Computed values

monoclinic ordered AgTe0.5S0.5 in P21 by r2SCAN meta-GGA -> distance to the next valence band 0.52 eV
C7H6ClN3O4S2 in P1, +0.5% biaxial strain in the (001) plane by DD-r²SCANH -> calculated smallest direct gap 6.271 eV